Computed values

ordered Ge$_{0.75}$Si$_{0.25}$(010) surface in Pmm2, No. 25, H-terminated 19.5 Å slab by r²SCAN -> theoretical lowest direct band-gap energy E$_{dir}$ 0.556 eV
BiGe5Te4 in I4/mmm by r2SCAN+rVV10 -> interband ε$_{2}$ at 3 eV 8.2, interband ε$_{2}$ at 5 eV 1.1